DFT-r2SCAN run on FePd5Au6 (Immm, no. 71) finished: site-resolved magnetic moment (Fe) = 3.58 μB
r²SCAN+rVV10 run on TaPdTe2 (P21/c) finished: formation energy per atom = -0.40 eV atom⁻¹
rigid-ion Morse (force field) run on BaSiO3 (R-3m, no. 166), biaxially strained by +1.2% in the (11-20) plane finished: ΔE vs. the undeformed cell = 3.331 meV per atom, mean in-plane normal stress in the tension-positive convention = 3.557 GPa
DFT-r2SCAN run on α-Ca3N2 finished: electron band mass = 0.32 m_0
HSE06 with spin–orbit coupling run on BaGa2(P2O7)2 (P-1), electrons finished: thermopower at 300 K for a doping level of 1e+18 cm⁻³ = -409 uV/K, thermopower at 300 K for a doping level of 1e+19 cm⁻³ = -217 uV/K, thermopower at 300 K for a doping level of 1e+20 cm⁻³ = -71 uV/K
DFT-r2SCAN run on Ga2SiF6 (Fm-3m, no. 225) finished: formation energy per atom = -2.61 eV atom⁻¹
r²SCAN+rVV10 run on CuGaTe2 (P3m1) finished: bulk modulus K = 54 GPa [measured: CuGaTe2 (chalcopyrite, I-42d): bulk modulus = 44 GPa]
r²SCAN+rVV10 run on LiTlSe2 (I-42d, no. 122) finished: mean atomic volume = 26.8 Å³/atom
r²SCAN+rVV10 run on TiPtBi (R-3m, no. 166) finished: 6p-projected electron count per Bi site in the occupied bands = 3.5, Bi 6p-band center vs. E_F (occupied states) = -2.68 eV
DFT-r2SCAN run on Y5Si2As2 (Cmce) finished: average interband ε₂ between 800 and 2500 nm = 15
r²SCAN+U run on Cu2NiO4 (C2/c) finished: E_above_hull = 143 meV per atom, crystal density = 6.11 g/cc
DFT-r2SCAN run on Cu2MgO4 (I41/a, no. 88), calculated at 300 K finished: median phonon mean free path for heat conduction = 26 nm, median group velocity of heat-carrying phonons = 3.5 km/s, κ-weighted median phonon relaxation time = 5.9 ps
DFT-PBEsol run on CoAl6Si2 (P31m, no. 157) finished: N(E) within ~0.4 eV of E_F = 0.264 states/eV per atom
r²SCAN+U+rVV10 shifted to the HSE06 gap run on PbHgMn2Cl8 (P2/m) finished: n(0) = 1.98, high-frequency relative permittivity = 3.91, index of refraction at 589 nm = 2.04, optical birefringence (λ → ∞) = 0.029, birefringence Δn at 589 nm = 0.030, Abbe no. = 20
DFT-HSE06 run on SrRu2H6 (Fd-3m, no. 227) finished: mean atomic volume = 8.9 Å³/atom
r²SCAN with HSE06 band edges run on Ag2Ta4O11 (R-3c), Ni on Ta's site, site 6b at 0 0 0 finished: free-to-bound emission linewidth at 300 K (electron capture in charge state -2) = 0.67 eV
DFT-PBEsol run on TlInP2S6 (P21, no. 4) finished: formation energy per atom = -0.35 eV atom⁻¹
r²SCAN+SOC run on BaCaCdAg (Amm2) finished: mean atomic volume = 33.8 Å³/atom
DFT-r2SCAN run on SrCu2S2 (Fddd, no. 70) finished: electron band mass = 0.24 m_0
DFT-r2SCAN run on Gd3NiPdAgIn3 (P-6, no. 174) finished: 5d-projected electron count per Gd site in the occupied bands = 2.1, Gd 5d-band center vs. E_F (occupied states) = -2.25 eV, 4f-projected electron count per Gd site in the occupied bands = 7.0, Gd 4f-band center vs. E_F (occupied states) = -5.55 eV, 3d-projected electron count per Ni site in the occupied bands = 8.9, Ni 3d-band center vs. E_F (occupied states) = -1.58 eV
DFT-r2SCAN run on (110)-oriented Ni4Pt surface (I4/m, no. 87), Ni termination above Ni and Pt finished: outward shift δz of outer Ni atoms with respect to mid-slab = -0.13 Å
DFT-r2SCAN run on FeAu5 (P-62m, no. 189) finished: interband contribution to ε_2 at 3 eV = 8.9, interband contribution to ε_2 at 5 eV = 5.7
r²SCAN+rVV10 with HSE06 band edges run on P63/m Si3N4(11-20)/I41/a BaMoO4(101) interface finished: E_v(Si3N4) - E_v(BaMoO4) = 2.50 eV, E_c(Si3N4) - E_c(BaMoO4) = 2.77 eV
HISS run on GeSi3 (P2/m), -1.5% biaxial strain in the (010) plane finished: theoretical direct gap E_g,dir = 0.845 eV, ΔE vs. the undeformed cell = 6.931 meV per atom, mean in-plane normal stress in the tension-positive convention = -3.700 GPa